Computed values

crystal; symmetry; case; experiment; functional; remark; result
AcRhPuO6; P312, no. 149; -; -; r2SCAN; -; "electron density-of-states effective mass 11 m0; electron effective density of states (Nc) at room temperature 9.5e+20 cm^-3; ΔE to next CB (same spin) 0.01 eV; separation between the spin-up and spin-down conduction band minima 0.72 eV; mh 4.9 m0; hole DOS effective mass 5.0 m0"
Fm-3m NaF(100)/R-3m LaCuO2(01-12); -; -; -; r2SCAN+rVV10 with HSE06 band edges; -; "valence-band offset (NaF minus LaCuO2) -3.84 eV; conduction-band offset (NaF minus LaCuO2) 1.18 eV"
Cr2S3 (chromium sesquisulfide); P-1, no. 2; -; Cr2S3 (β, R-3): ordered moment = 1.72 μB (for Cr, 4.2 K, Cr I site); r2SCAN; -; max. atomic-sphere spin moment ms 2.64 μ_B
Y3BiS6; R-3, no. 148; temperature: 300 K; -; r2SCAN+rVV10; -; "lattice thermal conductivity along the a axis 3.1 W/(m·K); lattice thermal conductivity along the b axis 3.1 W/(m·K); κ_lat (c axis) 3.2 W/(m·K)"
YPS; Pnma, no. 62; -; -; r2SCAN; -; "yttrium phonon band centre 151 1/cm; phosphorus phonon band centre 268 1/cm; sulfur phonon band centre 252 1/cm"
CuPt3O6; Cmmm; -; -; r2SCAN+U; -; "imaginary part of the interband dielectric function at 0.5 eV 0.11; imaginary part of the interband dielectric function at 0.75 eV 0.29; imaginary part of the interband dielectric function at 1 eV 0.96; imaginary part of the interband dielectric function at 1.25 eV 1.9; imaginary part of the interband dielectric function at 1.5 eV 3.0; imaginary part of the interband dielectric function at 2 eV 8.6"
Y2Ni3PtGa2; P3m1, no. 156; -; -; r2SCAN; -; ΔEf -0.69 eV atom⁻¹
D0a NbPt3; -; Pd-for-Pt substitution (Pd_{Pt}) (site 2 of 2), 1 in every 24 substituted; -; r2SCAN; -; "lattice parameter along the a axis 4.590 angstrom; b lattice parameter 5.565 angstrom; c-axis length 4.895 angstrom; average distance from the impurity site to the 12 nearest atoms 2.808 angstrom; atomic volume change ΔΩ/Ω0 -0.060 %"
ThCu2As2; P-3m1, no. 164; -; -; r2SCAN; doubtful: the cell is unstable against strain in DFT; "polycrystalline shear modulus in the Voigt-Reuss-Hill approximation 20.92 GPa; isotropic Young's modulus in the Voigt–Reuss–Hill (VRH) scheme 58.74 GPa; elastic constant C11 187.1 GPa; elastic constant C12 57.15 GPa; elastic constant C13 60.97 GPa; elastic constant C33 183.5 GPa"
Cs2CoF4; I4/mmm, no. 139; -; -; r2SCAN+U; -; "electric field gradient Vzz at Cs 1.98 ×10²¹ V/m²; EFG asymmetry (Cs) 0.05; Cs NQCC (absolute value) 0.164 MHz; highest Cs NQR frequency 0.035 MHz; electric field gradient Vzz at Co 8.92 ×10²¹ V/m²; EFG asymmetry (Co) 0.39"
Ba2NdIrO6; Fm-3m, no. 225; -; -; r2SCAN; -; "plasma energy 1.88 eV; root mean square (RMS) electron velocity on the Fermi surface 2.63 ×10⁵ m/s; product of resistivity and mean free path 38.5 ×10⁻¹⁶ Ω m²; spin polarisation of the current -100 %"
ZrPd12Sn3; P4/mmm; -; -; r2SCAN; -; "electric field gradient Vzz at Zr 0.91 ×10²¹ V/m²; EFG asymmetry (Zr) 0.00; Zr NQCC (absolute value) 3.86 MHz; highest Zr NQR frequency 1.16 MHz"
glassy HfSiAlOx (Hf:Si:Al = 70:19:11); -; -; -; r2SCAN with HSE06's shift; a learned potential made the glass; "calculated Tauc gap energy ET 5.649 eV; refractive index at 633 nm 1.934"
Fe13O15; P-1; -; -; r2SCAN+U; -; "stiffness matrix element C24 7.3 GPa; stiffness matrix element C25 -2.9 GPa; stiffness matrix element C26 5.4 GPa; stiffness matrix element C34 12.5 GPa; stiffness matrix element C35 -1.9 GPa; stiffness matrix element C36 4.0 GPa"
CaLaAuTe3; P21/m, no. 11; -; -; r2SCAN+rVV10; -; cell volume per atom 31.6 Å³/atom
InxGa1−xAs (x = 0.9375)/InxAl1−xP (x = 0.8125) on AlAs0.375Sb0.625(001); -; -; -; HSE06 with spin–orbit coupling; -; "conduction-band offset (In0.8125Al0.1875P minus In0.9375Ga0.0625As) 0.705 eV; valence-band offset (In0.9375Ga0.0625As minus In0.8125Al0.1875P) 0.443 eV; calculated band gap of In0.9375Ga0.0625As 0.334 eV; calculated band gap of In0.8125Al0.1875P 1.48 eV"